Computed values

With r2SCAN+rVV10, we obtain for triclinic C13H16F3NO (P-1) a heat of formation of -0.4 eV atom⁻¹.